{"formula": "LiMg4B3N6", "sg": "Im-3m", "xc": "PBE", "density [g/cc]": 2.46, "signed distance to the hull of all other phases (positive above) [meV per atom]": 212, "cohesive energy [eV/atom]": 4.88}
{"formula": "C14 WBe2", "sg": "P6_3/mmc", "case": "ISPIN = 1", "xc": "r²SCAN", "density [g/cc]": 10.75, "cohesive energy [eV/atom]": 5.51, "Fermi-level density of states [per eV per atom]": 0.309, "expt.": "WBe2 (P63/mmc): density 10.744 g/cm³ (X-ray density)"}